Calculated properties

formula; symmetry; functional; remark; result
LiAgPuF₆; P3̄1c; r²SCAN+U; -; "cell volume V 267.8 Å³; number of atoms in the cell 18"
CuAu₃; Pm3̄m; DFT (r2SCAN); -; "cell volume V 64.48 Å³; number of formula units Z 1; volume per atom 16.12 Å³"
TiGe; P6₃/mmc; DFT (LDA); -; cell volume V (4 atoms) 81.59 Å³
Al₂B₄N₅Sb; R3; DFT (LDA); -; cell volume V (hexagonal axes, 36 atoms) 343.0 Å³
NaNbO3; Pm-3m; DFT (LDA); -; cell volume V (Z = 1) 59.99 Å³
SrAuZn₂Ge; I4mm; DFT (r2SCAN); -; cell volume V (10 atoms) 204.8 Å³
Ca₃V₂Si₄O₁₄; C2/c; r²SCAN+U; -; "cell volume V 1082 Å³; number of atoms in the cell 92; volume per atom 11.76 Å³"
HfZrMg₄; Immm; DFT (r2SCAN); -; "cell volume V 261.7 Å³; number of atoms in the cell 12"
ScGeBO₅; P2₁2₁2₁; DFT (r2SCAN); -; "cell volume V 293.4 Å³; number of formula units Z 4; volume per atom 9.170 Å³"
TlPbZrTaO₆; R3m; hybrid DFT (HSE06); -; "cell volume V (hexagonal axes) 418.5 Å³; number of formula units Z 3"
alpha-SrTa₂O₆; -; revPBE; -; "cell volume V 497.2 Å³; number of atoms in the cell 36"
K₂TaVO₆; P4/mmm; PET-MAD-S 1.6 (machine-learned potential); -; "cell volume V (Z = 1) 118.9 Å³; volume per atom 11.89 Å³"
Mg17Al11Si; Cm; DFT (r2SCAN); -; "cell volume V (58 atoms) 1137 Å³; volume per atom 19.60 Å³"
Rh₃O₄; Fd3̄m; DFT (PBEsol); -; "cell volume V (Z = 8) 637.1 Å³; volume per atom 11.38 Å³"
NiMoP₂; P6₃/mmc; hybrid DFT (HSE06); -; "cell volume V 105.0 Å³; number of atoms in the cell 8"
monoclinic CrCl₃; -; r²SCAN+rVV10; -; "cell volume V 354.9 Å³; number of atoms in the cell 16"
RuO₂; P4₂/mnm; DFT (PBEsol); -; "cell volume V (Z = 2) 61.71 Å³; volume per atom 10.29 Å³"
Rh₆ZnGaSn₄; P6/mmm; MACE-MPA-0 (machine-learned potential); -; cell volume V (Z = 1) 231.4 Å³
BaSrAu2Sn2; Imm2; PET-MAD-S 1.6 (machine-learned potential); -; cell volume V (24 atoms) 726.2 Å³
TlErS₂; R3̄m; r²SCAN+rVV10; -; "cell volume V (hexagonal axes) 302.0 Å³; number of atoms in the cell 12"
MgSc3FeCo; I4/mmm; DFT (r2SCAN); doubtful: the cells may be in different spin or electronic states, so their differences needn't come from the stated change; "cell volume V 426.7 Å³; number of formula units Z 4; volume per atom 17.78 Å³"
CsCl-type CsI; Pm3̄m; DFT (PBE); -; cell volume V (Z = 1) 101.9 Å³
Fe₂GeO₅; I4₁/amd; r²SCAN+U; -; "cell volume V (32 atoms) 386.9 Å³; volume per atom 12.09 Å³"
SrPdBi₂O₆; R3; DFT (LDA); -; "cell volume V (hexagonal axes) 432.1 Å³; number of formula units Z 3"
HfZrTi₂S₈; Pm; DFT (PBEsol); -; "cell volume V 218.5 Å³; number of formula units Z 1"
Mg3IrGa3Ge2; P-62m; MACE-MPA-0 (machine-learned potential); -; cell volume V (9 atoms) 163.1 Å³
BaPb₂Cl₆; P31m; vdW-DF-cx; -; cell volume V (Z = 1) 245.4 Å³
In2SeS; P-6m2; vdW-DF-cx; -; "cell volume V 226.1 Å³; number of formula units Z 2"
YHfInGa; F4̄3m; r²SCAN+D3(BJ); -; "cell volume V 349.4 Å³; number of formula units Z 4; volume per atom 21.84 Å³"
La₂TiN₂Se₂; I4/mmm; hybrid DFT (HSE06); -; cell volume V (14 atoms) 260.5 Å³
Na₂CdSnCl₆; R3; DFT (r2SCAN); -; "cell volume V (hexagonal axes, Z = 3) 787.4 Å³; volume per atom 26.25 Å³"
Mn₃CrPt₁₂; Im3̄m; DFT (LDA); -; cell volume V (32 atoms) 452.8 Å³